First-principles data

When TiVO$_{4}$ [No. 31] is calculated with DFT-LDA, the magnetic moment is 1.00 μB/formula unit.

We ran r2SCAN+U on FeGaIrO$_{6}$ [No. 163] and found that its net moment per formula unit is 0.00 μB.

We ran HSE06 hybrid DFT on SrCdO2 [R-3m] and found that its total spin moment per formula unit is 0.00 μB.

When CaCu$_{16}$Be$_{7}$SnSi$_{7}$Te$_{32}$ [No. 111] is calculated with HSEsol, the total magnetic moment is 0.00 μB/formula unit.

We ran r2SCAN+rVV10 on LuNbO$_{3}$ [No. 4] and found that its magnetic moment is 0.00 μB per formula unit.

When Al3(NH)(NH2)N2 [P21] is calculated with r2SCAN meta-GGA, the magnetic moment is 0.00 μB per formula unit.

When ScCo$_{4}$Zn [No. 216] is calculated with r2SCAN meta-GGA, the magnetic moment is 5.9 μB per formula unit.

When anti-ThCr2Si2-type Ce$_{2}$BiO$_{2}$ is calculated with r2SCAN+rVV10, the net moment is 0.00 μB/formula unit.